Computed values

* MgCdZn2S4 (space group P3m1): MACE-MPA-0 (machine-learned potential) unit-cell volume 179.3 Å³, number of formula units Z 1
* TaN2H (space group R3m): r2SCAN+rVV10 volume of the unit cell (hexagonal axes, Z = 3) 131.3 Å³, volume per atom 10.94 Å³
* KH3Se2O6 (space group Pbcn): DFT-PBEsol unit cell volume 633.6 Å³, number of atoms in the cell 48
* In5BN6 (space group P3m1): DFT-PBEsol conventional cell volume (12 atoms) 168.4 Å³, volume per atom 14.03 Å³
* Sc3SnO (space group P4/mbm): DFT-PBEsol volume of the unit cell 170.2 Å³, number of formula units Z 2, volume per atom 17.02 Å³
* LiV3N4 (space group Pnnm): DFT (r2SCAN) cell volume V (16 atoms) 132.3 Å³
* AgAuCF6 (space group P21): r2SCAN+rVV10 unit-cell volume (Z = 8) 997.2 Å³
* SrCaAu2P2 (space group Imm2): DFT-PBEsol volume of the conventional unit cell (24 atoms) 513.4 Å³, volume per atom 21.39 Å³
* MgGeZn2S4 (space group Pmm2): hybrid DFT (HSE06) unit-cell volume (8 atoms) 200.6 Å³, volume per atom 25.07 Å³
* LaSc2H3At6 (space group Cm): rVV10 unit cell volume (Z = 2) 673.3 Å³
* CeScCdH7 (space group Cm): r2SCAN+rVV10 cell volume 203.0 Å³, number of formula units Z 2, volume per atom 10.15 Å³
* Cs2AgScF6 (space group Fm-3m): DFT (r2SCAN) volume of the unit cell 722.0 Å³, number of formula units Z 4
* USi3 (space group Pm-3m): DFT-PBEsol unit-cell volume (4 atoms) 63.28 Å³
* SnGeC6 (space group P3m1): PET-MAD-S 1.6 (machine-learned potential) volume of the unit cell (8 atoms) 77.88 Å³, volume per atom 9.735 Å³
* Cs5Cr2S6 (space group P1): r2SCAN+rVV10 unit-cell volume (26 atoms) 873.9 Å³
* Zr3SiO (space group Cmcm): DFT-PBEsol unit cell volume 321.3 Å³, number of formula units Z 4
* Li2Al (space group Cmcm): DFT (r2SCAN) unit cell volume 198.4 Å³, number of formula units Z 4, volume per atom 16.54 Å³
* Sc4SiN3 (space group P6_3/mmc): DFT (r2SCAN) volume of the unit cell 210.9 Å³, number of formula units Z 2
* Co2IrNiSi4 (space group Pm): PET-OMat-S (machine-learned potential) cell volume 100.3 Å³, number of atoms in the cell 8
* NbMoO5 (space group I4mm): DFT-PBEsol volume of the conventional unit cell 253.4 Å³, number of formula units Z 2, volume per atom 18.10 Å³
* t-selenium: PBEsol+D3(BJ) cell volume V (3 atoms) 66.94 Å³
* Cu2Ga2S5 (space group P-3m1): rVV10 conventional cell volume 172.8 Å³, number of formula units Z 1, volume per atom 19.20 Å³
* RbTl3(TeO3)2 (space group P2_1): r2SCAN+rVV10 volume of the conventional unit cell 484.3 Å³, number of formula units Z 2
* SiGe (space group R3): Tersoff (force field) cell volume (hexagonal axes) 765.7 Å³, number of formula units Z 18